* intermetallic Ti4NbNi (No. 123): r²SCAN absorption cross section per unit volume of a small sphere in water from 400 to 700 nm 15 μm²/μm³, absorption cross section per unit volume of a small sphere in water from 700 to 1350 nm 3.9 μm²/μm³